r2SCAN meta-GGA gives hexagonal BeMgSi2C3 in P6_3/mmc an enthalpy of formation of -0.1 eV/atom.
r²SCAN+rVV10 gives monoclinic Y6C2I7 in C2/m an enthalpy of formation of -1.3 eV/atom.
r2SCAN meta-GGA gives hexagonal Zr2B2C in P6_3/mmc an enthalpy of formation of -1.0 eV/atom.
r²SCAN+U gives tetragonal calcium titanium fluoride CaTiF4 in I4_1/amd an enthalpy of formation of -3.8 eV/atom.